Calculated properties

Formula	Symmetry	System	Method	V/N [Å³ per atom]
Ta₂Mo₂S₇Te	P3m1, trigonal	+1% axial strain in the [11̄00] direction	r²SCAN+D3(BJ)	19.6